Calculated properties

| Formula | Symmetry | Functional | Ordinary index of refraction no (E ⊥ c) | nc |
|---|---|---|---|---|
| yttrium silver copper oxide (Y2AgCuO4) | P-6m2, hexagonal | r2SCAN | 2.185 | 2.086 |